DFT-r2SCAN predicts that YMgSn (Pnma) has a net magnetic moment of 0.58 μB per formula unit.
DFT-r2SCAN gives Li₄Cu₈GeSi₃ (Pm3̄m) a magnetic moment per formula unit of 0.00 μB.
DFT-r2SCAN gives Ca₂CuInGeAs (P2₁/m) a net moment of 0.00 μB/formula unit.
DFT-r2SCAN predicts that HfTi₂C₃ (Immm) has a total spin moment of 0.00 μB/formula unit.